DFT results

At the SevenNet-0 (machine-learned potential) level, tetragonal Si3C2 [No. 119] (remark: doubtful: it relaxed to a cell whose proportions differ from the given one's by over 8%) shows a unit-cell volume of 233.4 Å³ and a number of formula units Z of 4.

According to r2SCAN0, monoclinic BiVO8Se2 [No. 14] has a unit cell volume (Z = 8) of 1309 Å³.